First-principles data

Al on InAs(110) | r²SCAN with HSE06 band edges (remark: this method failed a lab check: a barrier's change between two contacts on one III–V crystal; this method failed a lab check: a barrier's change between two nitrides or other such compounds on Si or Ge) | Schottky barrier Φ<sub>n</sub> -0.486 eV | Schottky barrier Φ<sub>p</sub> 0.735 eV [lab value: Al on InAs: Schottky barrier for holes = 0.38 eV ((110) face, 80 K, p-type, atomically clean or etched surface)]
CrSBr [Pmmn] | r2SCAN | r2SCAN saturation magnetization μ_0M_s 0.52 T
MgGeSe<sub>2</sub> [P-3m1], electrons | HSE06 + SOC | 600 K Seebeck coefficient when doped to 1e+18 carriers per cubic centimeter -438 μV/K | 600 K Seebeck coefficient when doped to 1e+19 carriers per cubic centimeter -264 μV/K | 600 K Seebeck coefficient when doped to 1e+20 carriers per cubic centimeter -172 μV/K | 600 K Seebeck coefficient when doped to 1e+21 carriers per cubic centimeter -89 μV/K
Ti<sub>4</sub>Ga<sub>2</sub>CO [P-3m1] | r2SCAN | average partial charge on titanium by Bader partitioning 1.39 e | average partial charge on gallium by Bader partitioning -1.00 e | average partial charge on carbon by Bader partitioning -2.06 e | average partial charge on oxygen by Bader partitioning -1.52 e
V6AlSn [Pm-3] | r2SCAN | Re(ε) at 633 nm 7.2 | ε″(633 nm) 27
Rb4NaGeO3(NH)(NH2) [C2/c] | r2SCAN | average volume per atom 16.9 A^3/atom
PdAl<sub>2</sub> [Fm-3m], +2.4% biaxial strain in the (001) plane | PBEsol | lowest Γ-point phonon frequency excluding acoustic modes (imaginary reported as negative) 229.2 1/cm
In<sub>5</sub>P<sub>2</sub>As<sub>2</sub>Sb [I-4m2] | GFN1-xTB (tight binding) (remark: without LO-TO splitting) | ω<sub>max</sub>(Γ) 331 1/cm
huntite-type HoAl<sub>3</sub>(BO<sub>3</sub>)<sub>4</sub>, hydrogen interstitial | r²SCAN with HSE06 band edges (remark: further charges may be stable; 4f levels left out) | transition level ε(+1/−1) measured from the VBM 4.57 eV | transition level ε(+1/−1) measured down from the CBM 2.96 eV
CuS3O9 [Cc] | r2SCAN | mean on-site interatomic force constant (IFC) for Cu 176 N/m | mean on-site interatomic force constant (IFC) for S 1035 N/m | mean on-site interatomic force constant (IFC) for O 376 N/m
hafnon (HfSiO<sub>4</sub>), hafnium vacancy adjacent to a substitutional fluorine impurity at the oxygen site | HSE06 | pairing energy for neutral defects (positive means attraction) 6.05 eV
Y<sub>5</sub>BiTe<sub>5</sub> [C2/m], (101) surface plane, outermost layer Y<sub>5</sub>BiTe<sub>5</sub>, subsurface Y<sub>5</sub>BiTe<sub>5</sub> | r²SCAN+rVV10 | surface relaxation Δz of the outer Bi atoms (relative to the slab center, outward positive) 0.30 Å